- B2 Ca1 O6 Pd1 in R-3: r²SCAN stiffness matrix element C$_{15}$ -13.3 GPa
- Ca4MgZn3 in R-3m: r²SCAN bandwidth of hyperbolic dispersion 0.00 eV, mean ε2 over 800–2500 nm (interband only, no Drude term) 11
- B3 BeSe: HSE06 theoretical energy band gap 3.50 eV [experimental value: band gap 4.2 eV]
- hexagonal ReB$_2$ in P6$_3$/mmc: r²SCAN formation enthalpy -0.46 eV/atom
- high-temperature monoclinic BiPO$_4$, Mg substitutional on Bi (Mg$_{Bi}$): r2SCAN with HSE06 band edges (remark: further charges may be stable) (0/1−) acceptor level above the valence band 1.22 eV, (0/1−) acceptor level below the conduction band 4.07 eV
- intermetallic BaCuBi (0001) surface in P6$_3$/mmc, outermost layer half a layer of Ba, subsurface CuBi: r2SCAN+rVV10 surface energy γ 0.91 J/m²
- KTP-type KSnO(PO$_4$), Pr substitutional on K (Pr$_{K}$), 4a position with (x, y, z) = (0.13, 0.78, 0.26): r2SCAN with HSE06 band edges (remark: further charges may be stable; 4f levels left out) (2+/0) transition level above the valence band 3.81 eV, (2+/0) transition level below the conduction band 1.38 eV
- intermetallic Hf$_4$Ir$_2$In$_5$ in P2/m: r²SCAN imaginary part of the interband dielectric function at 3 eV 16, imaginary part of the interband dielectric function at 5 eV 12